According to DFT-r2SCAN, K2NaI2Br [Immm] has a minimum optical phonon frequency ω_min at the Γ point (imaginary modes negative) of -62.62 1/cm, an average high-frequency dielectric constant of 2.737 and an isotropically averaged refractive index n(λ → ∞) of 1.655.
At the rVV10 level, TeSe₂ [C2, #5] (remark: doubtful: it relaxed to a cell whose proportions differ from the given one's by over 8%) shows a minimum optical phonon frequency ω_min at the Γ point (imaginary modes negative) of 100.2 1/cm.
According to DFT-PBEsol, W₂IrCuAl₂ [F222, #22] has a minimum optical phonon frequency ω_min at the Γ point (imaginary modes negative) of 104.6 1/cm, an electron-phonon mass enhancement parameter λ of 0.384 and an electron mean free path at room temperature of 5.471 nm.
According to DFT-PBEsol, In₃Ga₂AsSb₄ [Imm2, #44] has a minimum optical phonon frequency ω_min at the Γ point (imaginary modes negative) of 32.34 1/cm.
According to DFT-PBEsol, Ca₂PtGaO₆ [R-3, #148] (at p = 12 GPa) has a minimum optical phonon frequency ω_min at the Γ point (imaginary modes negative) of 73.31 1/cm.
At the DFT-PBEsol level, chalcopyrite ZnGeSb₂ (under biaxial strain of +3% in the (001) plane, other dimensions fixed) shows a minimum optical phonon frequency ω_min at the Γ point (imaginary modes negative) of 52.61 1/cm.
At the PET-MAD-S 1.6 (machine-learned potential) level, HfTa4NbC6 [P3m1] shows a minimum optical phonon frequency ω_min at the Γ point (imaginary modes negative) of 70.25 1/cm.
According to SevenNet-l3i5 (machine-learned potential), BaAg2As2 [I4/mmm] has a minimum optical phonon frequency ω_min at the Γ point (imaginary modes negative) of 27.62 1/cm.
According to DFT-PBEsol, cubic manganese hexafluorozirconate (under biaxial strain of +0.5% in the (001) plane) has a minimum optical phonon frequency ω_min at the Γ point (imaginary modes negative) of 30.61 1/cm.
At the DFT-r2SCAN level, AgRbK₂OI₂ [I4mm, #107] shows a minimum optical phonon frequency ω_min at the Γ point (imaginary modes negative) of 19.72 1/cm, an average high-frequency dielectric constant of 3.127, an isotropically averaged refractive index n(λ → ∞) of 1.768 and a refractive index difference n_e − n_o of 0.100.
According to PET-OMAD-S (machine-learned potential), NaLi₂SeCl [I4mm, #107] has a minimum optical phonon frequency ω_min at the Γ point (imaginary modes negative) of 98.02 1/cm.
At the PET-MAD-S 1.6 (machine-learned potential) level, Nb₂TaIr [P4₂/mmc, #131] shows a minimum optical phonon frequency ω_min at the Γ point (imaginary modes negative) of 86.08 1/cm.
According to DFT-PBEsol, SrSnS₂ [R-3m, #166] (constrained to the SrPbS₂ lattice) has a minimum optical phonon frequency ω_min at the Γ point (imaginary modes negative) of 46.18 1/cm.
According to DFT-HSE06, NiSn2 [R-3m] (on the lattice of AuSn2) has a minimum optical phonon frequency ω_min at the Γ point (imaginary modes negative) of 48.25 1/cm.
At the DFT-HSE06 level, rock-salt yttrium(III) nitride (under biaxial strain of +1.6% in the (110) plane, other dimensions fixed) shows a minimum optical phonon frequency ω_min at the Γ point (imaginary modes negative) of 165.7 1/cm.
At the HISS level, MoRhCu2 [P4/mmm] (remark: doubtful: it relaxed to a cell whose proportions differ from the given one's by over 8%) shows a minimum optical phonon frequency ω_min at the Γ point (imaginary modes negative) of 115.0 1/cm.